{"formula": "Si7Ge", "sg": "P-43m", "xc": "DFT-PBEsol", "unit cell volume [Å³]": 162.7, "number of formula units Z": 1}
{"formula": "CuAu-I-type Ga2AsSb", "xc": "DFT (LDA)", "unit cell volume [Å³]": 99.76, "number of formula units Z": 1}
{"formula": "TaGe2", "sg": "P6222", "xc": "optB86b-vdW", "unit cell volume (Z = 3) [Å³]": 147.5}
{"formula": "SiGe", "sg": "Cm", "xc": "GFN1-xTB (tight binding)", "unit cell volume [Å³]": 369.7, "number of atoms in the cell": 16}
{"formula": "FeCo3Ni3", "sg": "P63/m", "xc": "DFT (r2SCAN)", "unit cell volume [Å³]": 150.1, "number of atoms in the cell": 14}
{"formula": "ZnTe", "sg": "F-43m", "xc": "PBE+D3(BJ)", "unit cell volume (8 atoms) [Å³]": 225.4}
{"formula": "HoPaS4", "sg": "P2/m", "xc": "r2SCAN+rVV10", "unit cell volume [Å³]": 158.9, "number of formula units Z": 1}
{"formula": "HfTi2Pt4Bi4", "sg": "I-42m", "xc": "PET-MAD-S 1.6 (machine-learned potential)", "unit cell volume (Z = 2) [Å³]": 522.5}